DFT results

According to r²SCAN, Sr4In3 in R-3 has a real relative permittivity (n² − k²) at 633 nm of -6.5 and an imaginary part of the relative permittivity at 633 nm of 11.